MACE-MPA-0 (machine-learned potential) predicts that BaAuGe$_{3}$ [I4mm, no. 107] has a c$_{44}$ of 28.46 GPa, a Hill-averaged Poisson ratio of 0.331, a longitudinal sound speed in the polycrystalline material of 3.456 km/s, a transverse wave speed c$_{T}$ in a polycrystalline solid of 1.736 km/s and a Θ$_{D}$ (elastic) of 201.7 K. derived from G0W0@HSE06 gives cubic InP [F$\bar{4}$3m, no. 216] a G0W0 correction to the HSE06 band gap of 0.17 eV. r²SCAN+rVV10 gives I4/mmm Ba$_{4}$As$_{2}$O(001)/P4$_{2}$/nmc HfO$_{2}$(100), coincidence cell 2 a work of separation W$_{sep}$ of 1.42 J m⁻², a minimum interfacial distance of 2.49 Å and an interfacial dipole energy of -0.526 eV. optB88-vdW predicts that CuZn$_{5}$ [R32, no. 155] has a wavenumber of the lowest-lying optical phonon at the Brillouin zone centre (negative if imaginary) of 138.0 cm-1. r²SCAN+D3 predicts that a-Te$_{71}$Si$_{15}$As$_{14}$ (remark: a learned potential made the glass) has a calculated energy gap excluding band tails of 1.132 eV. r²SCAN with HSE06 band edges predicts that a LaSi/AlSb(110) Schottky junction (remark: this method failed a lab check: a barrier's change between two contacts on one III–V crystal; this method failed a lab check: a barrier's change between two nitrides or other such compounds on Si or Ge) has a barrier height Φ$_{Bn}$ of 0.67 eV and a barrier height Φ$_{Bp}$ of 0.90 eV. r2SCAN meta-GGA gives Sc$_{3}$RuGa$_{2}$AlGe$_{2}$ [Amm2, no. 38] an elastic tensor component C$_{44}$ of 67.3 GPa, an elastic tensor component C$_{55}$ of 88.1 GPa and an elastic tensor component C$_{66}$ of 90.1 GPa. r2SCAN meta-GGA gives Sr$_{5}$CaO$_{6}$ [C2/m, no. 12] a Fröhlich electron-phonon coupling parameter for holes of 4.40, a hole polaron stabilization energy of 276 meV, a polaron-renormalized hole effective mass of 5.0 m_0 and an averaged LO-phonon energy E$_{LO}$ of 59 meV. r²SCAN with HSE06 band edges gives a Zr-for-Al substitution in α-Al$_{2}$O$_{3}$ a trap level E$_{t}$ − E$_{v}$ (+1/0) of 6.27 eV, a trap depth E$_{c}$ − E$_{t}$ (+1/0) of 1.82 eV, a trap level E$_{t}$ − E$_{v}$ (0/−1) of 7.46 eV and a trap depth E$_{c}$ − E$_{t}$ (0/−1) of 0.64 eV. r2SCAN meta-GGA gives YCoAl4 [Pmma] an E$_{f}$ of -0.51 eV atom⁻¹. r2SCAN meta-GGA gives Hf$_{2}$Ru$_{5}$GeB$_{2}$ [P4/mbm, no. 127] a reflectance (λ = 450 nm) of 49 %, a reflectance (λ = 550 nm) of 45 %, a reflectance (λ = 633 nm) of 47 % and a reflectance (λ = 650 nm) of 47 %. r2SCAN meta-GGA predicts that PtAuZn$_{6}$ [R$\bar{3}$m, no. 166] has a ⟨V$_{Bader}$⟩(Pt) of 20.9 Å3, a ⟨V$_{Bader}$⟩(Au) of 21.1 Å3 and a ⟨V$_{Bader}$⟩(Zn) of 12.3 Å3.